cubic C (carbon) [Fd-3m, cubic] was studied in DFT-PBEsol, where its volume of the unit cell (8 atoms) equals 44.78 Å³.
tetragonal Sc3Cu2Al [P4/mmm, tetragonal] was studied in DFT (r2SCAN), where its volume of the unit cell (Z = 1) equals 106.6 Å³ and its volume per atom equals 17.77 Å³.
Within DFT-PBEsol, hexagonal HfGe2 (hafnium digermanide) [P6222, hexagonal] is found to have a unit cell volume (Z = 3) of 155.1 Å³.
K2Na3CuSb2 [R3m] was studied in PBE+D3(BJ), where its unit cell volume (hexagonal axes) equals 679.8 Å³ and its number of formula units Z equals 3.
Within DFT (r2SCAN), monoclinic TaAs3 [C2/m, monoclinic] is found to have a cell volume V of 300.5 Å³, a number of formula units Z of 4 and a volume per atom of 18.78 Å³.
monoclinic KPbO(BO3) [P21/m, monoclinic] was studied in DFT (r2SCAN), where its unit cell volume equals 204.8 Å³ and its number of formula units Z equals 2.
Within DFT (r2SCAN), orthorhombic Cs2LuF5 [Amm2, orthorhombic] is found to have a cell volume V (16 atoms) of 326.9 Å³ and a volume per atom of 20.43 Å³.
tetragonal YSc2AlN4 [I4/mmm, tetragonal] was studied in PET-OMAD-S (machine-learned potential), where its conventional cell volume (16 atoms) equals 182.4 Å³ and its volume per atom equals 11.40 Å³.
zincospiroffite (Zn2Te3O8) was studied in DFT (r2SCAN), where its unit-cell volume (52 atoms) equals 767.5 Å³.
Within PET-MAD-S 1.6 (machine-learned potential), orthorhombic Ge7Si [Pmm2, orthorhombic] is found to have a unit cell volume of 180.4 Å³, a number of atoms in the cell of 8 and a volume per atom of 22.55 Å³.
Within PET-OMat-S (machine-learned potential), cubic Rh2VSn [Fm-3m, cubic] is found to have a volume of the unit cell of 250.0 Å³ and a number of formula units Z of 4.
Within DFT (r2SCAN), monoclinic NaTc3P2 [C2/m, monoclinic] is found to have a conventional cell volume of 407.0 Å³, a number of atoms in the cell of 24 and a volume per atom of 16.96 Å³.